At the r²SCAN level, orthorhombic Ca2Cu3P4 in Ibam shows a R(450 nm) of 38 %, a R(550 nm) of 38 %, a R(633 nm) of 35 % and a R(650 nm) of 35 %.
According to r²SCAN, the (110) surface of Ti4IrRh in P4/mmm (8.6 Å film) has a vacuum work function of 4.2 eV.
According to r²SCAN, tetragonal Ti2MnFePt2Al2 in P-4m2 has a total magnetic moment per atom of 0.0 μ_B/atom.
At the r2SCAN+rVV10 level, Si0.2C0.529N0.271:H glass (15 at.% H, 3.127 g/cm3) (remark: a learned potential made the glass; the glass is under strong stress; the alloy has partly unmixed) shows a minimum thermal conductivity κ_min at 300 K from the Cahill model of 1.9 W/mK, a high-T Cahill-Watson-Pohl minimum thermal conductivity of 3.9 W/mK, a P-wave velocity V_P of 12.2 km/s and a transverse sound speed c_T of 6.90 km/s.
At the r²SCAN level, trigonal Ag4In2Ga in P3m1 shows a lightness in the CIE L*a*b* color space of 90, a color coordinate a* of 2, a b* coordinate in CIELAB colour space of -1 and a CIELAB chroma of 2.
At the r2SCAN+U level, monoclinic MnV2O4 in P21/c shows a total magnetic moment per atom of 0.0 μ_B/atom. Experiment gives MnV2O4 (spinel, Fd-3m) a saturation moment per atom of 0.3 μB.
At the HSE06 level, the point defect Ni_i in SiNO glass (atomic ratio Si:N:O = 36.4:18.2:45.5) (remark: this method missed its lab check in oxides; a learned potential made the glass; HSE06 spreads holes too much in silica) shows a standard deviation of the vertical +2 → +1 trap level above the valence band edge, taken over sites of 0.38 eV and a standard deviation of the vertical 0 → +1 trap level above the valence band edge, taken over sites of 0.90 eV.
At the r2SCAN+U, scaled to measurement level, MgZn2S3 in Cmc21 shows an E_em(Mn²⁺) from r²SCAN+U of 2.31 eV.